When a single barium impurity atom in monoclinic CHf$_6$N$_5$ (C2/m) is calculated with DFT-r2SCAN, the ΔH$_{sol}$(Ba on Hf site) is 3.66 eV, the ΔH$_{sol}$(Ba on Hf site) at saturation is 4.37 eV and the Ba_Hf defect relaxation volume ΔV$_{rel}$ is 15.1 Å3.